Calculated properties

r2SCAN+U run on Ba2U3O11 (Cm), temperature: 600 finished: largest principal value of the r2SCAN+U BTE lattice thermal conductivity tensor at 600 K = 1.34 W/(m·K), orientation-averaged κph at 600 K with all elements monoisotopic (Boltzmann transport, r2SCAN with a Hubbard U correction) = 1.22 W/(m·K), relative weight of four-phonon processes in the scattering of heat-conducting phonons at 600 K (r2SCAN+U Boltzmann transport) = 21.0 %, MFP above which phonons contribute half of κL at 600 K from the Boltzmann transport equation with r²SCAN+U = 3.9 nm, κL along a at 600 K (BTE, r2SCAN+U) = 1.31 W/(m·K), b-axis κL at 600 K from the phonon BTE with r2SCAN+U = 1.17 W/(m·K)